1. rhombohedral Sn2ScLiO6 (R3, rhombohedral), keeping the LiAlSn2O6 lattice: DFT-PBEsol ε_s 12
2. monoclinic ordered MgTe0.5Se0.5 (Cm, monoclinic): r²SCAN and r²SCAN+rVV10 ε_s 7
3. tetragonal ZrSrO2Se (P4mm, tetragonal): DFT-PBEsol ε_s 15
4. tetragonal AlAgGeS4 (I-4, tetragonal): DFT (r2SCAN) ε_s 8
5. rhombohedral PtPdSr2O6 (R-3, rhombohedral): DFT (r2SCAN) ε_s 51
6. trigonal Al2SrC2 (P-3m1, trigonal): DFT (r2SCAN) ε_s 19
7. monoclinic MoTmO4F (P2_1/c, monoclinic): DFT (r2SCAN) ε_s 10
8. monoclinic IrPdSr2O6 (C2/m, monoclinic): r²SCAN and HSE06 ε_s 16